Computed values

NbTiGe2 (P2/m) by DFT (PBEsol) → lowest optical phonon at the zone centre (negative if imaginary) 47.80 cm⁻¹, electron-phonon coupling constant λ 0.643, electrons' mean free path at 300 K 3.942 nm
V3Cu (Cmmm), at 10 GPa by DFT (PBEsol) → lowest optical phonon at the zone centre (negative if imaginary) 102.4 cm⁻¹